Computed values

| Compound | Symmetry | Functional | Polar double-well depth (upper bound) [meV/atom] | Excess energy of the non-polar reference phase over the polar crystal [meV/atom] |
|---|---|---|---|---|
| BaSrMgBi₂ | Cmc2₁ | r2SCAN+rVV10 | 41.7 | 41.7 |